Simulation summary

Zr2SnSe3S3 [P1]
functional: mBJ
calculated lowest direct band-gap energy E_dir: 1.001 eV

Ir3La2Si [R-3m]
functional: r2SCAN meta-GGA
Drude plasma energy ħΩ_p: 4.55 eV
square root of the mean-square Fermi velocity: 5.25 ×10⁵ m/s
ρ·λ: 13.2 ×10⁻¹⁶ Ω m²
minimum plasma energy ħω_p: 4.15 eV
maximum Drude plasma frequency: 5.25 eV
product of resistivity and electron mean free path along the most favourable axis: 10.4 ×10⁻¹⁶ Ω m²

Zn2MnRa2As2O2 [I4/mmm]
functional: r2SCAN meta-GGA
remark: the magnetic order is undecided
net spin moment: 0.54 μ_B/atom

antiperovskite AlGd3C
functional: HSEsol
density of electronic states g(E) within roughly 0.2 eV on either side of the Fermi level: 0.341 states/eV per atom
near-EF spin polarization: -31.84 %
maximum spin magnetic moment on a single atom: 7.020 μ_B

RuRb4F6 [R-3c]
functional: r2SCAN meta-GGA
static relative permittivity: 6.1

AlBa2Ge2 [C2/m], (1 1 1) slab
functional: r2SCAN meta-GGA
E_vac − EF: 2.13 eV

ordered ZnTe0.5S0.5 [P-4m2]
functional: HSE06 + spin-orbit coupling
undoped Seebeck coefficient at 900 K: -458 μV K⁻¹

pyrite-type palladium pernitride [Pa-3], Pd-site Zr (Zr_Pd), sublattice concentration 1/16
functional: M06-SX
calculated gap between the highest occupied and lowest unoccupied levels: 0.000 eV

CeAgTlCl6 [P-31c]
functional: r²SCAN+rVV10
energy above the convex hull: 47 meV/atom
cohesive energy Ec: 3.65 eV/atom
volumetric mass density: 3.99 g/cm³
SOC-corrected formation energy: -1.664 eV/atom

iron diselenide [Pa-3], Se-site O (O_Se)
functional: r²SCAN with HSE06 band edges
(+2/0) level relative to the valence band maximum: 1.33 eV
(+2/0) level's depth below the conduction band minimum: 0.26 eV

ZnHo2S4 [Pnma]
functional: r2SCAN meta-GGA
electron mass parallel to the b-axis: 0.35 m₀
effective electron mass in the a direction: 0.81 m₀
me* along c: 2.1 m₀

IrPd [P-6m2]
functional: HSE06 hybrid DFT
elastic Debye temperature θD: 243.9 K